Calculated properties

Task: estimate the r2SCAN result for BiScGeO5 in C2/c.
Answer: effective mass of electrons in the [101] direction 0.55 m_e, effective mass mn* for electrons 6° away from [10−1] 1.4 m_e and electron effective mass me* along the b direction 3.0 m_e

Task: estimate the r²SCAN+U result for Tl2AgUBr8 in P2/m.
Answer: electron effective mass me* at 9° from the (001) normal 14 m_e and electron effective mass me* along the b direction 29 m_e

Q: What does r²SCAN+rVV10 give for TlHgICl2 in P21/m?
A: The effective mass mn* for electrons 10° away from [10−1] is 0.72 m_e, the electron effective mass me* along the b direction is 0.97 m_e and the effective mass mn* for electrons 5° away from [101] is 1.0 m_e.

Q: What does r²SCAN+rVV10 give for C6H6AgLiN4 in P21/c?
A: The electron effective mass in a direction tilted 7 degrees from the c axis is 0.64 m_e, the electron mass in a direction 7° away from the perpendicular to the b–c plane is 2.5 m_e and the electron effective mass me* along the b direction is 40 m_e.

Task: estimate the r2SCAN result for Ba3In2O5Cl2 in I4/mmm.
Answer: conduction-band effective mass parallel to the ab plane 0.27 m_e and electron effective mass along the c axis 0.79 m_e

Task: estimate the r²SCAN+U result for Cr4OF11 in C2.
Answer: electron effective mass me* along the a direction 14 m_e and electron effective mass me* along the b direction 24 m_e

Task: estimate the r2SCAN result for Cm(CO3)F in P-62m.
Answer: conduction-band effective mass parallel to the ab plane 22 m_e

Task: estimate the r²SCAN+U+rVV10 result for ZnMnIn2Br6 in P1.
Answer: effective mass mn* for electrons 4° away from [01−1] 0.77 m_e, electron mass in a direction 11° away from the perpendicular to the b–c plane 1.5 m_e and effective mass mn* for electrons 11° away from [011] 2.1 m_e

Task: estimate the r²SCAN+rVV10 result for C7H13CoN6 in P21/m.
Answer: me* (9° from [100]) 4.0 m_e, electron effective mass me* at 9° from the (001) normal 9.8 m_e and electron effective mass me* along the b direction 19 m_e

Task: estimate the r2SCAN result for rubidium scandium sulfide (RbScS2) in R-3m.
Answer: conduction-band effective mass parallel to the ab plane 0.64 m_e and electron effective mass along the c axis 0.97 m_e

Q: What does r²SCAN+rVV10 give for C24H32FeN8O4 in P-1?
A: The electron effective mass in a direction tilted 5 degrees from the c axis is 2.2 m_e and the me* (6° from [100]) is 4.3 m_e.

Q: What does r²SCAN+U+rVV10 give for K2VCl4F2 in C2/m?
A: The electron mass in a direction 18° away from the perpendicular to the b–c plane is 14 m_e, the electron effective mass me* along the b direction is 19 m_e and the electron effective mass in a direction tilted 18 degrees from the c axis is 20 m_e.

Task: estimate the r²SCAN+rVV10 result for potassium erbium plutonium telluride (K2ErPuTe4) in P2/m.
Answer: electron effective mass me* along the b direction 4.9 m_e and me* (3° from [100]) 17 m_e

Task: estimate the r2SCAN result for barium lead tantalum oxide (Ba3PbTa2O9) in P-3m1.
Answer: conduction-band effective mass parallel to the ab plane 3.5 m_e and electron effective mass along the c axis 4.6 m_e

Q: What does r2SCAN give for bismuth indium ruthenium oxide (BiIn2RuO8) in Cmmm?
A: The electron effective mass me* along the b direction is 4.3 m_e, the electron effective mass me* along the a direction is 4.7 m_e and the electron effective mass along the c axis is 49 m_e.

Q: What does r2SCAN give for silver aluminum oxide (AgAlO2) in I-42d?
A: The conduction-band effective mass parallel to the ab plane is 0.37 m_e and the electron effective mass along the c axis is 0.40 m_e.

Q: What does r²SCAN+rVV10 give for K3NpPu3Te8 in R-3m?
A: The conduction-band effective mass parallel to the ab plane is 3.1 m_e.

Task: estimate the r²SCAN+rVV10 result for GeN4H10F6 in P21/c.
Answer: me* (24° from [100]) 0.76 m_e, effective mass mn* for electrons 14° away from [101] 1.2 m_e and electron effective mass me* along the b direction 2.0 m_e

Task: estimate the r2SCAN result for CsNpV2O8 in C2/m.
Answer: electron effective mass me* along the b direction 1.6 m_e and electron effective mass me* along the a direction 2.6 m_e

Task: estimate the r²SCAN+rVV10 result for Hg2PaBr4 in C2/m.
Answer: electron effective mass me* along the b direction 9.0 m_e and electron effective mass me* at 22° from the (001) normal 44 m_e

Q: What does r2SCAN give for Y3In5S12 in P21/m?
A: The electron effective mass me* along the b direction is 0.54 m_e, the effective mass of electrons in the [10−1] direction is 0.76 m_e and the electron mass in a direction 27° away from the perpendicular to the b–c plane is 6.2 m_e.

Task: estimate the r²SCAN+U result for bismuth iron oxide (Bi3FeO6) in Cmc21.
Answer: electron effective mass me* along the b direction 1.6 m_e, electron effective mass along the c axis 1.8 m_e and electron effective mass me* along the a direction 1.9 m_e

Q: What does r2SCAN give for K2(OH)Cl in P21/m?
A: The electron effective mass m* parallel to the reciprocal axis a* is 0.46 m_e, the electron effective mass along the c axis is 0.49 m_e and the electron effective mass me* along the b direction is 0.49 m_e.

Task: estimate the r²SCAN+U result for zinc chromium vanadium oxide (ZnCrVO4) in Imma.
Answer: electron effective mass me* along the a direction 3.7 m_e, electron effective mass along the c axis 4.0 m_e and electron effective mass me* along the b direction 6.2 m_e